HSE06 gives Si0.79Sc0.21O1.2N0.47 glass (remark: a learned potential made the glass) a computed band gap including tail states of 4.315 eV.

HSE06 gives Si0.85Ti0.08Mg0.07O1.11N0.55 glass (remark: a learned potential made the glass) a computed band gap including tail states of 3.532 eV.

HSE06 predicts that (Al2O3)0.545(Ta2O5)0.273(SiO2)0.182 glass (remark: a learned potential made the glass) has a computed band gap including tail states of 5.070 eV.

r2SCAN predicts that (MgO)0.63(SiO2)0.37 glass (remark: a learned potential made the glass) has a computed band gap including tail states of 4.209 eV.

HSE06 predicts that amorphous Si60Al32Y8 oxynitride with 10% N (remark: a learned potential made the glass) has a computed band gap including tail states of 4.625 eV.

HSE06 gives (La2O3)0.471(SiO2)0.529 glass (remark: a learned potential made the glass) a computed band gap including tail states of 5.501 eV.

r2SCAN gives (SiO2)0.7(MgO)0.3 glass (remark: a learned potential made the glass) a computed band gap including tail states of 4.40 eV.